With r2SCAN, we obtain for Rh2GaPb (space group No. 194) an average volume per atom of 17 Å³/atom.

With r2SCAN, we obtain for Sc7Zr3Si6 (space group No. 38) an average volume per atom of 19 Å³/atom.

With HSE06, we obtain for Cs2LuF5 (space group No. 38) a calculated smallest direct gap of 8.35 eV.

Calculations on RbO3Cl (space group No. 160) with r2SCAN yield a bulk elastic modulus of 22 GPa.

Calculations on Nb substituting for Ti (site 2 of 3) in ZrTi3Si4 (space group Pm) (1 in 12) with r2SCAN yield an energy of substitution of 0.3 eV.

With HSE06, we obtain for NaAgWO4 (space group No. 91) a calculated energy band gap of 4.1 eV.

Calculations on Ge3Si (space group No. 156) ((0001) plane strained biaxially by -1.5%) with GFN1-xTB (tight binding) yield an average volume per atom of 23 Å³/atom.

With r2SCAN, we obtain for TaTe3 (space group No. 11) (wavelength: 633, thickness: 10) a lowest principal plasma energy of 0.99 eV, a R at 633 nm of 42 %, a plasmonic quality factor −ε1/ε2 at 633 nm of 0.00, a CIE L* of 71, a redness (a*) of 0.00 and a yellowness (b*) of -2.